Simulation summary

YSi2(11-20) [P6/mmm]/AgInS2(101) [I-42d] interface | r2SCAN+rVV10 | shortest distance across the interface 2.30 angstrom | interface dipole (ID) -1.02 eV